Simulation summary

SCAN+rVV10 predicts that Ba2CdIn [Fm-3m] has a conventional cell volume of 594.3 Å³ and a number of atoms in the cell of 16. r2SCAN gives TiFeOsSi [P4/nmm] a cell volume (8 atoms) of 99.68 Å³ and a volume per atom of 12.46 Å³. r2SCAN gives Pu2Ir3Al [R-3m] a unit cell volume (hexagonal axes) of 320.6 Å³ and a number of atoms in the cell of 18. r²SCAN+rVV10 gives Cu2Be3Te4 [P-4m2] a unit cell volume (Z = 1) of 190.3 Å³. r2SCAN predicts that UCuP2 [I4/mmm] has a unit cell volume of 272.5 Å³, a number of atoms in the cell of 16 and a volume per atom of 17.03 Å³. PBEsol predicts that PdAuCu3 [C2/c] has a cell volume V of 263.6 Å³ and a number of atoms in the cell of 20. GFN1-xTB (tight binding) predicts that GaAl2As3 [I-4m2] has a unit cell volume of 269.2 Å³ and a number of atoms in the cell of 12. r²SCAN+D3(BJ) predicts that Sb2TeSe4 [C2/m] has a conventional cell volume of 475.6 Å³ and a number of formula units Z of 2. rev-vdW-DF2 predicts that Nb2Mo2S7Se [Cm] has a volume of the unit cell of 452.6 Å³ and a number of formula units Z of 2. r2SCAN predicts that Sr2GeI2 [C2/m] has a volume of the conventional unit cell (20 atoms) of 767.4 Å³. LDA predicts that Sn3HgS4 [Cmmm] has a cell volume V (16 atoms) of 355.6 Å³. HISS predicts that Be3Hg5S6Se2 [P3m1] has a volume of the conventional unit cell of 348.2 Å³ and a number of formula units Z of 1.